IrCo₄Ag₃(112̄0) slab [P3m1], film thickness 4.0 Å / PBEsol+DMFT / largest screened d-shell local moment in the paramagnetic phase: 1.657 μB / largest instantaneous d-shell magnetic moment: 1.903 μB / effective mass enhancement: 4.997
IrCo₂Ni₂ [P4/m], (1+1) SL / PBEsol+DMFT / largest screened d-shell local moment in the paramagnetic phase: 0.734 μB / largest instantaneous d-shell magnetic moment: 1.616 μB / effective mass enhancement: 1.911
WRuNiSi₃(112̄0) slab [R3m], film thickness 3.9 Å / PBEsol+DMFT / largest screened d-shell local moment in the paramagnetic phase: 0.077 μB / largest instantaneous d-shell magnetic moment: 1.442 μB / effective mass enhancement: 1.062
titanyl fluoride [Cmmm], in the unit cell of NbOF₂ / PBEsol+DMFT / largest screened d-shell local moment in the paramagnetic phase: 0.029 μB / largest instantaneous d-shell magnetic moment: 1.077 μB
TaCoRh₆ [P4/mmm] / PBEsol+DMFT / largest screened d-shell local moment in the paramagnetic phase: 1.403 μB / largest instantaneous d-shell magnetic moment: 1.855 μB / effective mass enhancement: 2.074
RbZnCoH6 [P312] / PBEsol+DMFT / largest screened d-shell local moment in the paramagnetic phase: 0.000 μB / largest instantaneous d-shell magnetic moment: 1.186 μB
BaLaNiRuO₆ [I4̄] / PBEsol+DMFT / largest screened d-shell local moment in the paramagnetic phase: 2.452 μB / largest instantaneous d-shell magnetic moment: 2.750 μB
RuB [P63/mmc] / PBEsol+DMFT / largest screened d-shell local moment in the paramagnetic phase: 0.053 μB / largest instantaneous d-shell magnetic moment: 1.505 μB / effective mass enhancement: 1.144
Ta₂Rh₂In, (001) surface slab, roughly 8 angstroms thick, using the ordered phase's crystallographic axes, outermost tantalum atoms replaced by vanadium / PBEsol+DMFT / largest screened d-shell local moment in the paramagnetic phase: 2.100 μB / largest instantaneous d-shell magnetic moment: 2.666 μB
niobium(III) nitride [I4₁md], (001)-plane biaxial strain: -1.2% / PBEsol+DMFT / largest screened d-shell local moment in the paramagnetic phase: 0.000 μB / largest instantaneous d-shell magnetic moment: 1.570 μB
CoPt₅Ni₄(110) slab [P4/mmm], film thickness 3.8 Å / PBEsol+DMFT / largest screened d-shell local moment in the paramagnetic phase: 1.821 μB / largest instantaneous d-shell magnetic moment: 1.989 μB
ZrNbCo4 [F-43m], neutral Nb vacancy, 24-atom cell / PBEsol+DMFT / largest screened d-shell local moment in the paramagnetic phase: 0.420 μB / largest instantaneous d-shell magnetic moment: 1.770 μB